When HgCs$_{4}$Br$_{3}$ [P4/mmm] is calculated with r²SCAN+rVV10, the conventional cell volume (Z = 1) is 321.4 Å³ and the volume per atom is 40.18 Å³.
When GaLu$_{4}$Mg$_{3}$ [P4/mmm] is calculated with r²SCAN-L, the cell volume is 192.6 Å³ and the number of atoms in the cell is 8.
We ran r2SCAN on Pd$_{3}$Nb$_{4}$ [P6/mmm] and found that its cell volume (Z = 1) is 116.6 Å³.
When Hf$_{3}$ON [R3m] is calculated with r²SCAN+D3(BJ)-ATM, the unit cell volume (hexagonal axes) is 207.0 Å³ and the number of formula units Z is 3.
When BaCaOsO6 [P3] is calculated with optB86b-vdW, the cell volume V (Z = 1) is 117.9 Å³ and the volume per atom is 13.10 Å³.
We ran PBEsol on SnAu$_{3}$AgSb [Pmm2] and found that its cell volume is 120.3 Å³, its number of atoms in the cell is 6 and its volume per atom is 20.04 Å³.
When monoclinic copper germanium sulphide [Cc] is calculated with r²SCANh, the unit cell volume (Z = 4) is 438.2 Å³.
We ran r2SCAN on CrTaSiC$_{3}$ [P3m1] and found that its volume of the conventional unit cell (6 atoms) is 71.71 Å³.